Computed values

1. tetragonal Sn₅SbTe₄ (I4/m): r2SCAN+rVV10 volume of the conventional unit cell (20 atoms) 616.6 Å³
2. tetragonal Mg₂AgGe (P4/mmm): DFT (r2SCAN) volume of the conventional unit cell (4 atoms) 73.92 Å³